First-principles data

formula; space group; functional; cell volume V (4 atoms) [Å³]
MgPd2Ga; P4/mmm; DFT-HSE06; 60.06